DFT-r2SCAN gives Ruddlesden-Popper SrLa2Al2O7 (space group I4/mmm) a specific heat cv at 298 K of 0.437 J g⁻¹ K⁻¹.

DFT-r2SCAN predicts that Y3Al4Si2 (space group P-62m) has a L* of 80, a CIE a* of 1, a b* (CIELAB color) of -1 and a C* of 2.

DFT-r2SCAN predicts that Li2ScReN4 (space group I212121) has an E_f of -0.93 eV per atom.

DFT-r2SCAN predicts that Ni9Pt2Cu (space group P4/mmm) has a g(EF) of 1.10 per eV per atom.

r2SCAN+rVV10 predicts that 90.5Ga2O3·9.5ZnO glass (remark: a learned potential made the glass; this method failed its lab check; its conductivities tend to be low) has an Allen–Feldman thermal conductivity κAF at T = 600 K of 1.05 W/(m K).

TASK gives ZrSSe (space group P63mc) (on the lattice of SnSSe) a harmonic average of the effective mass of holes over crystal directions of 0.463 mₑ.

DFT-r2SCAN predicts that Yb3Zn11 (space group Immm) has a L* of 84, a CIE a* of 3, a b* (CIELAB color) of 2 and a C* of 4.

r2SCAN+rVV10 gives Al0.54Hf0.46O1.323N0.271 glass (remark: a learned potential made the glass; this method failed its lab check; its conductivities tend to be low) an Allen–Feldman thermal conductivity κAF at T = 100 K of 0.354 W/(m K), an Allen–Feldman thermal conductivity κAF at T = 150 K of 0.529 W/(m K), an Allen–Feldman thermal conductivity κAF at T = 200 K of 0.669 W/(m K), an Allen–Feldman thermal conductivity κAF at T = 250 K of 0.776 W/(m K), an Allen–Feldman thermal conductivity κAF at T = 400 K of 0.960 W/(m K) and an Allen–Feldman thermal conductivity κAF at T = 500 K of 1.02 W/(m K).

DFT-PBEsol gives W2Ru3Al (space group P4/mmm) (remark: without LO-TO splitting) a highest-frequency Γ mode without LO–TO splitting of 338 cm-1.

DFT-r2SCAN predicts that Ba7Ti(BO3)6 (space group R-3) has a B/G ratio of 2.24, a vl of 4.76 km s⁻¹, a vt of 2.52 km s⁻¹, an average sound speed v_avg of 2.81 km s⁻¹, a T_Debye of 342 K and a minimal lattice thermal conductivity (k_min) of 0.91 W/(m K).

r2SCAN+U predicts that Ni2VBO6 (space group Pnma) has an electron DOS effective mass of 15 mₑ, a conduction band effective density of states Nc at room temperature of 1.4e+21 cm⁻³, an energy separation to the next conduction band of the same spin of 0.00 eV, a hole effective mass of 4.8 mₑ, an effective hole mass for density of states calculations of 6.9 mₑ and a Nv at room temperature of 4.5e+20 cm⁻³.

DFT-HSE06 gives RhSn4 (space group P3121) ((11-20) plane strained biaxially by -1%) a DOS near EF (about ±0.4 eV) of 0.239 states/eV per atom, a ΔE vs. the undeformed cell of 2.314 meV/atom and an avg. in-plane stress (+ = tension) of -1.569 GPa.